Simulation summary

RbLi2Bi in Pmmn, on the lattice of CsLi2Bi by HSE06 → calculated band gap 0.5 eV
Ca4ZnSn2 in R-3m by r²SCAN → calculated band gap 0.0 eV